Within r²SCAN, NaAsP2Se6 (space group R3, No. 146) is found to have a computed band gap of 1.69 eV.
TiWIrCu (space group P4mm, No. 99) was studied in GGA-PBEsol, where its density of states within about 0.2 eV of the Fermi level equals 0.713 states/eV per atom, its mean Fermi velocity equals 2.545 10⁵ m/s, its Drude plasma energy (mean over directions) equals 3.552 eV, its Drude plasma energy (in the basal plane) equals 3.803 eV, its Drude plasma energy (along c) equals 2.989 eV and its resistivity times mean free path, ρλ (mean over directions) equals 12.71 10⁻¹⁶ Ω m².
Li2CaSn (space group Fm-3m, No. 225) was studied in r²SCAN, where its net moment equals 0.00 μB/atom.
Within r²SCAN, MgGeO2 (space group R-3m, No. 166) is found to have a hole mass (harmonic mean over directions) of 0.538 m_e.
Within HSE with exchange set by host (25% Si, 33% Ge), silicon grown at 1200 °C with gallium and tin doping concentrations of 10^19.5 and 10^20 cm⁻³ is found to have a log10 of the holes per cm³ of 19.50, a log10 of the solubility per cm³ of 20.06 and a supersaturation of -0.115 eV.
TlVHBr2 (space group Cmcm) was studied in HSE, where its computed band gap equals 2.80 eV.
Within GGA-PBE, Sc8Ru4Rh3 (space group Pm-3m, No. 221) is found to have a volume of 17.6 Å³/atom.
BaMgSnSe4 (space group I-4, No. 82) was studied in HSE, where its computed least direct gap equals 2.73 eV.